DFT results

formula; symmetry; case; method; remark; result; measured
MgLaPt2Al2; P-3m1; -; r2SCAN+rVV10; -; energy of formation -1.02 eV/atom; -
K3BiTe3; P2_13; -; r2SCAN+rVV10; -; "gap slope with pressure -37.0 meV/GPa; theoretical gap slope with log volume 0.50 eV; theoretical least direct gap slope with log volume 0.35 eV; hydrostatic bulk modulus 13.4 GPa"; -
CaNi2P2; I4/mmm; (101) surface, ending in P over Ni; DFT (r2SCAN); -; surface energy 1.23 J/m2; -
MnCo2Zn2; R-3m; -; DFT (r2SCAN); -; "log moment slope with log volume 0.63; hydrostatic bulk modulus 139 GPa"; -
C13H16O5; C2; -; r2SCAN+rVV10; -; mean electron mass 4.50 m_e; -
triiron carbide; P6_322; -; DFT (r2SCAN); -; energy of formation 0.15 eV/atom; Fe3C (Pnma): formation enthalpy 25.1 kJ/mol (298 K)
Cs2NaAlH6; Fm-3m; -; SevenNet-0 (machine-learned potential); -; energy of formation -0.27 eV/atom; -
TiTa2Al4; I4/mmm; -; AM05; -; energy of formation -0.21 eV/atom; -
La3Ni7Al2; R-3m; -; DFT (r2SCAN); -; "permittivity at 633 nm (ε1) -3.1; permittivity at 633 nm (ε2) 22"; -
ordered Mg0.25Zn0.75O; Cm; -; DFT (r2SCAN); -; "refractive indices for light polarised (at θ = 24° from z and φ = 180° from x) 1.943; refractive indices for light polarised (along b) 1.955; refractive indices for light polarised (at θ = 66° from z and φ = 0° from x) 1.960"; -
Sc3RhGa3Ge2; P-62m; -; DFT (r2SCAN); -; resistivity times mean free path along worst axis 34.6 ×10⁻¹⁶ Ω m²; -
Ba2Ir2S5; Pca21; -; PET-MAD, harmonic, on a structure that the potential relaxed and DFT didn't; -; "lowest optical phonon at Γ (negative if imaginary) by a learned potential 13 cm⁻¹; highest phonon at Γ without the LO shift by a learned potential 451 cm⁻¹; lowest phonon among the waves that double the cell (negative if imaginary) by a learned potential 6 cm⁻¹; most imaginary phonon (negative, or 0 if there is none) by a learned potential 0 cm⁻¹; top of the phonon spectrum by a learned potential 451 cm⁻¹; mean phonon frequency by a learned potential 210 cm⁻¹"; -
MgCdSi2As4; Ama2; -; PET-MAD-S 1.6 (machine-learned potential); -; "transverse speed of sound in a polycrystal 2.520 km/s; elastic Debye temperature 289.6 K"; -
CsSmSiS4; P2_12_12_1; V(Si); r2SCAN+rVV10 with HSE06 band edges; -; "zero phonon line (hole capture at charge -2) 2.01 eV; relaxation energy (hole capture at charge -2) 0.57 eV; mean phonon energy (hole capture at charge -2) 23 meV; lower bound on the Huang Rhys factor (hole capture at charge -2) 24.5; classical barrier to nonradiative capture (hole capture at charge -2) 0.92 eV; emission peak if radiative (hole capture at charge -2) 1.44 eV"; -
AgAu5Al; P4/mmm; -; DFT (r2SCAN); -; "reflectance (450 nm) 60 %; reflectance (550 nm) 81 %; reflectance (633 nm) 86 %; reflectance (650 nm) 87 %"; -
Zr3Ga on amorphous SiO2; -; -; r2SCAN with HSE06 band edges; "a learned potential made the glass; doubtful"; hole barrier 5.436 eV; -